Simulation summary

MACE-MPA-0 (machine-learned potential) gives Pt8Zn4SiGe3 (space group Cm) a unit cell volume of 530.2 Å³, a number of formula units Z of 2 and a volume per atom of 16.57 Å³. r2SCAN predicts that orthorhombic Mn3PdSi (space group P212121) has a cell volume (Z = 4) of 285.0 Å³. HSEsol predicts that orthorhombic Zr5Pt2Au3In3Sn2 (space group Imm2) has a cell volume (Z = 2) of 645.6 Å³. PBEsol gives hexagonal ZrCu2Al (space group P63/mmc) a unit cell volume of 120.2 Å³, a number of formula units Z of 2 and a volume per atom of 15.02 Å³. SCC-DFTB (tight binding) gives 2H-Ag a unit cell volume of 38.59 Å³ and a number of atoms in the cell of 2. r2SCAN+rVV10 predicts that orthorhombic CsFe2Se3 (space group Cmcm) has a unit cell volume of 659.5 Å³, a number of formula units Z of 4 and a volume per atom of 27.48 Å³. r2SCAN+U gives cubic Fe3Al2Si3O12 (space group Ia-3d) a conventional cell volume of 1534 Å³, a number of atoms in the cell of 160 and a volume per atom of 9.590 Å³. r2SCAN+rVV10 gives cubic Li2AcIn (space group Fm-3m) a unit cell volume (16 atoms) of 390.6 Å³ and a volume per atom of 24.41 Å³.